With DFT-r2SCAN, we obtain for Al1 Au1 Se1 Te1 (space group P4mm, No. 99) (under an applied pressure of 8 GPa) a density of states within about 0.2 eV of the Fermi level of 0.208 states/eV per atom.
Calculations on Al12 Fe7 (space group P-1, No. 2) with DFT-r2SCAN yield a density of 4.63 g/cm³, an energy above competing phases of 23 meV/atom, a cohesive energy of 4.22 eV/atom and a states at Fermi level of 0.38 per eV per atom.
Calculations on Au1 Cl1 Rb2 (space group Cmcm, No. 63) (+2.4% strain applied along the [010] axis) with DFT-PBEsol yield a lowest optical phonon at the zone centre (negative if imaginary) of 23.65 cm⁻¹.
Calculations on In1 O5 Sr1 Ta1 (space group C2/c, No. 15) with DFT-r2SCAN yield a field gradient Vzz (Sr) of 9.90 ×10²¹ V/m², a field gradient's asymmetry (Sr) of 0.25, a quadrupole coupling size (Sr) of 73.0 MHz, a highest NQR line (Sr) of 12.1 MHz, a field gradient Vzz (In) of 6.03 ×10²¹ V/m² and a field gradient's asymmetry (In) of 0.24.
With MACE-MPA-0 (machine-learned potential), we obtain for C4 Mo2 Ta1 V1 (space group R-3m, No. 166) a lowest optical phonon at the zone centre (negative if imaginary) of -53.15 cm⁻¹.
Calculations on Au5 Ga4 Ni1 (space group C2/m, No. 12) with DFT-r2SCAN yield a width of hyperbolic range of 0.00 eV and a mean interband ε2 from 800 to 2500 nm of 52.
Calculations on single-layer WSi2N4 contacted by Pt(111) with r2SCAN+rVV10 with HSE06 band edges (remark: this method failed a lab check: a barrier's change between two contacts, against spectra) yield an electron barrier of 2.01 eV and a hole barrier of 0.681 eV.
With vdW-DF-C09, we obtain for Cr1 Mn2 Mo3 V6 (space group Cmmm, No. 65) a computed band gap of 0.00 eV.
Calculations on F2 Fr1 H4 N1 (space group Pnma, No. 62) with DFT-HSE06 yield a computed band gap of 7.20 eV.
With DFT-r2SCAN, we obtain for Pb1 S2 Ta1 (space group P63/mmc, No. 194) an interband ε2 (0.5 eV) of 14, an interband ε2 (0.75 eV) of 8.5, an interband ε2 (1 eV) of 10, an interband ε2 (1.25 eV) of 5.3, an interband ε2 (1.5 eV) of 15 and an interband ε2 (2 eV) of 8.6.
Calculations on In2AlAsSe3 (space group Cm) with r2SCAN+rVV10 yield a magnetic moment of 0.00 μB/atom.
With r2SCAN+rVV10, we obtain for Pm-3m FeCo(110) on R-3m B(11-20), fit 2 (remark: this method failed a lab check: work of separation) a work of separation of 3.19 J/m².
Calculations on a cubic TiNiSn(110)/cubic ZrCoBi(110) junction with r2SCAN+rVV10 with HSE06 band edges yield a valence offset (film less substrate) of 0.277 eV and a conduction offset (film less substrate) of -0.423 eV.
With DFT-r2SCAN, we obtain for B2 Ba1 O6 Y1 (space group R-3, No. 148) a formation energy of -2.94 eV/atom.
With DFT-r2SCAN, we obtain for Ni2 Sb1 Sn1 (space group P-6m2, No. 187) a shear modulus of 59.7 GPa, a Young's modulus of 155 GPa, a Poisson ratio of 0.30, a density of 8.74 g/cm³, a hydrostatic bulk modulus of 128 GPa and a universal anisotropy index of 0.40.
With DFT-r2SCAN, we obtain for Cu2 Ni2 P4 Sr3 (space group P-3m1, No. 164) an interband ε2 (3 eV) of 6.9 and an interband ε2 (5 eV) of 6.7.
With DFT (LDA), we obtain for CmPt2 (space group Fd-3m, No. 227) (under an applied pressure of 12 GPa) (remark: without LO-TO splitting) a highest zone-center phonon of 270 cm-1.
With r2SCAN+rVV10, we obtain for Bi1 Y2 (space group P4/nmm, No. 129) an elastic constant (C11) of 94.9 GPa, an elastic constant (C12) of 45.1 GPa, an elastic constant (C13) of 32.0 GPa, an elastic constant (C33) of 140 GPa, an elastic constant (C44) of 32.2 GPa and an elastic constant (C66) of 48.4 GPa.
Calculations on Co1 Ni3 Se8 (space group C2/m, No. 12) with r2SCAN+rVV10 yield an interband ε2 (3 eV) of 9.8 and an interband ε2 (5 eV) of 6.3.
Calculations on As1 Cu1 Ge1 S1 (space group Pmn21, No. 31) with DFT-r2SCAN yield a formation energy of -0.24 eV/atom.
Calculations on Ca1 S8 Zr4 (space group C2/m, No. 12) with DFT-r2SCAN yield an elastic constant (C11) of 123 GPa, an elastic constant (C12) of 35.5 GPa, an elastic constant (C13) of 18.9 GPa, an elastic constant (C22) of 121 GPa, an elastic constant (C23) of 18.9 GPa and an elastic constant (C33) of 53.3 GPa.
Calculations on H6 Rb2 Si1 (space group Fm-3m, No. 225) with TASK yield a hole mass (harmonic mean over directions) of 1.942 m_e.
With DFT-PBEsol, we obtain for Mn4Co2GaSi (space group P-4m2) (+2.4% biaxial strain in the (001) plane) (remark: doubtful) a magnetic moment of 0.62 μB/atom.
With r2SCAN with HSE06 band edges, we obtain for the Bi/ZnO(10-10) interface (remark: this method failed its lab check) an electron barrier of 0.25 eV and a hole barrier of 2.25 eV.